Computed values

CoHfPdSn (F-43m, #216) | r²SCAN+rVV10 | net moment: 0.00 μB/formula unit
V2TiMoO8 (Cmmm) | PBE (remark: another spin order may be lower) | net moment: 3.87 μB/formula unit
CdCr2S4 thiospinel | rev-vdW-DF2 | net moment: 6.00 μB/formula unit
Fe2Co4Si3Ge (Pmm2) | TM (remark: another spin order may be lower) | net moment: 4.59 μB/formula unit
BaMg2Si2 (I4/mmm, #139) | PBE | net moment: 0.00 μB/formula unit
NiO2Rb3 (P41212, #92) | r2SCAN (remark: the magnetic order is undecided) | net moment: 1.00 μB/formula unit
Ag3CrS4 (P-43m, #215) | PBEsol (remark: another spin order may be lower) | net moment: 1.05 μB/formula unit
ScZrVNi3 (R3m) | r2SCAN | net moment: 1.51 μB/formula unit
HfTi3N (Pm-3m) | r2SCAN | net moment: 0.00 μB/formula unit
CaYZn (I4mm, #107) | r2SCAN | net moment: 0.00 μB/formula unit
Co3Zn (R-3m, #166) | PBEsol (remark: another spin order may be lower) | net moment: 4.39 μB/formula unit
CoGe2Zr2 (C2/m, #12) | r2SCAN | net moment: 0.00 μB/formula unit
NZr2 (P42/mnm, #136) | r2SCAN | net moment: 0.00 μB/formula unit
CoIn5La (P4/mmm, #123) | r2SCAN | net moment: 0.00 μB/formula unit
K2NaO4P (Pnma, #62) | r2SCAN | net moment: 0.00 μB/formula unit
AlCo2Ga (P4/mmm, #123) | r2SCAN | net moment: 0.00 μB/formula unit
BaF8LiNp (P1, #1) | r²SCAN+U | net moment: 2.00 μB/formula unit
EuAl2 (Fd-3m) | LDA (VWN) (remark: other calculations of this phase find no net moment) | net moment: 6.96 μB/formula unit
CoFe2Mn (C2/m, #12) | LDA (remark: another spin order may be lower) | net moment: 8.64 μB/formula unit
HfTa2TiO8 (P2/m) | AM05 (remark: another spin order may be lower) | net moment: 1.40 μB/formula unit
Cl3Cr (Pm-3m, #221) | PBEsol (remark: not the ground state) | net moment: 3.0 μB/formula unit
Gd3CoRh2Sn3 (P-62m) | r2SCAN | net moment: 22.22 μB/formula unit
Cu2Fe2O5Se2Sr3 (I4/mmm, #139) | HSE06 (remark: other calculations of this phase find no net moment) | net moment: 10.00 μB/formula unit
I5Li4Na (Cmc21, #36) | r²SCAN+rVV10 | net moment: 0.00 μB/formula unit